DFT results

| formula | symmetry | case | functional | remark | elastic Debye temperature [K] |
|---|---|---|---|---|---|
| AuRbSe2O8 | P-1, No. 2 | - | SevenNet-0 (machine-learned potential) | - | 132.5 |
| intermetallic AuGa | P2_1/m, No. 11 | lattice parameters set to AuAl values | r²SCAN | - | 227.3 |
| intermetallic NbRu3RhAl3 | Amm2, No. 38 | - | PBEsol | - | 506.4 |
| gallium aluminum selenide (GaAlSe3) | R32, No. 155 | - | r²SCAN | - | 303.1 |
| intermetallic MgCd2Sc6In3 | C2/m, No. 12 | - | PET-OMat-S (machine-learned potential) | - | 269.0 |
| Ba5Sb2OSe | P4/mmm, No. 123 | - | PBEsol | - | 201.8 |
| Cs2YScTe4 | P-3m1 | - | r²SCAN | - | 185.2 |
| MgSiPBi | I2_12_12_1, No. 24 | - | PBEsol | - | 233.3 |
| Ge7C | Cm, No. 8 | - | SevenNet-0 (machine-learned potential) | doubtful: it relaxed to a cell whose proportions differ from the given one's by over 8% | 234.8 |
| B5P4Sb | Imm2, No. 44 | - | GFN1-xTB (tight binding) | - | 784.4 |
| rubidium potassium zinc phosphide (RbKZn2P2) | P-3m1, No. 164 | - | PBEsol | - | 318.9 |
| MgGeS2 | R-3m, No. 166 | - | PBEsol | - | 444.0 |